First-principles data

Be₃PbO₄ (space group P-62c, hexagonal)
functional: DFT (PBE)
atomic volume: 10.6 Å³ per atom